r²SCAN + SOC run on barium hafnium oxide (Ba₂Hf₃O₈) in C2/m, free holes finished: thermopower S with 1e+18 carriers/cm³ at 600 K = 821 μV K⁻¹, thermopower S with 1e+19 carriers/cm³ at 600 K = 623 μV K⁻¹, thermopower S with 1e+20 carriers/cm³ at 600 K = 424 μV K⁻¹, thermopower S with 1e+21 carriers/cm³ at 600 K = 226 μV K⁻¹